Task: estimate the PBE0 result for Mg₇ReO₁₆ (space group P1) (remark: the magnetic order is undecided).
Answer: total magnetic moment per formula unit 1.00 μB

Task: estimate the PBE result for Fe₃LaSi₂ (space group P6/mmm).
Answer: total magnetic moment per formula unit 0.00 μB

Task: estimate the r2SCAN+rVV10 result for Ba2FeSbS5 (space group Pnma).
Answer: total magnetic moment per formula unit 0.00 μB

Task: estimate the LDA result for AlFe₂ (space group I4₁/amd).
Answer: total magnetic moment per formula unit 4.14 μB

Task: estimate the r²SCAN result for Tl2Ca3O6 (space group C2).
Answer: total magnetic moment per formula unit 0.00 μB

Q: What does r²SCAN give for FeSi2 (space group Fm-3m)?
A: The total magnetic moment per formula unit is 0.00 μB.

Q: What does r²SCAN give for Rh₃Gd (space group P6₃/mmc) (remark: the magnetic order is undecided)?
A: The total magnetic moment per formula unit is 7.0 μB.

Q: What does BLYP give for manganese(II) selenide (space group R3̄m)?
A: The total magnetic moment per formula unit is 0.00 μB.